First-principles data

| Crystal | Space group | Method | Result |
|---|---|---|---|
| MoRu | Pm-3m | RPBE | volume of the unit cell 30.50 Å³; number of atoms in the cell 2; volume per atom 15.25 Å³ |
| CsBS2 | Immm, No. 71 | r2SCAN+rVV10 | cell volume V (Z = 4) 473.6 Å³; volume per atom 29.60 Å³ |